First-principles data

PET-OMat-S (machine-learned potential) run on B4N3P in Pm finished: shear modulus (Hill average) = 240.5 GPa, Young's modulus (Hill average) = 557.0 GPa, Poisson's ratio (Hill average) = 0.158, Vickers hardness (empirical estimate) = 36.31 GPa, longitudinal speed of sound in a polycrystal = 13.42 km/s, transverse speed of sound in a polycrystal = 8.550 km/s
r²SCAN run on SnGaPt in F-43m finished: plasma frequency = 7.17 eV, rms Fermi velocity = 11.5 ×10⁵ m/s, resistivity times mean free path = 11.5 ×10⁻¹⁶ Ω m²
r2SCAN+rVV10 run on SnZnTl2Se4 in I-42m finished: energy above hull = 0.0 meV/atom, cohesive energy = 3.15 eV/atom, density = 7.04 g/cm³, formation energy with spin-orbit coupling = -0.531 eV/atom
r²SCAN run on Ir2Y3Ge3 in Cmcm finished: nearest neighbours (Ir–Ge) = 2.48 Å, nearest neighbours (Y–Ir) = 2.99 Å, nearest neighbours (Y–Ge) = 3.00 Å